## orthorhombic lanthanum rhodate
DFT-LDA results
unit-cell volume: 238.8 Å³
number of formula units Z: 4

## Pd5Ni in P-62m
HSE06 hybrid DFT results
unit-cell volume: 87.82 Å³
number of atoms in the cell: 6
volume per atom: 14.64 Å³

## SrZn2Al2 in P4/mmm
MACE-MPA-0 (machine-learned potential) results
unit-cell volume (Z = 1): 104.6 Å³

## KLaSb in Imm2
MACE-MPA-0 (machine-learned potential) results
unit-cell volume (12 atoms): 426.1 Å³
volume per atom: 35.51 Å³

## antifluorite potassium telluride
GGA-PBE results
unit-cell volume (Z = 4): 551.6 Å³

## SrLiAs in P63/mmc
WC results
unit-cell volume (Z = 2): 139.8 Å³

## GeF2 in P212121
r2SCAN+rVV10 results
unit-cell volume: 182.9 Å³
number of formula units Z: 4
volume per atom: 15.24 Å³

## Lu2ScSn3O6 in C2/m
HSE06 hybrid DFT results
unit-cell volume (24 atoms): 384.5 Å³

## LiPO3 (lithium metaphosphate) in P3_1
r2SCAN+rVV10 results
unit-cell volume: 187.1 Å³
number of atoms in the cell: 15
volume per atom: 12.47 Å³

## La2S2Po in C2/m
GGA-PBEsol results
unit-cell volume (Z = 2): 299.7 Å³

## Pd3Pt3AlIn in C2/m
HSE06 hybrid DFT results
unit-cell volume: 245.0 Å³
number of atoms in the cell: 16
volume per atom: 15.31 Å³

## ZnHgSSe in Cc
Stillinger-Weber (force field) results
unit-cell volume: 382.4 Å³
number of formula units Z: 4
volume per atom: 23.90 Å³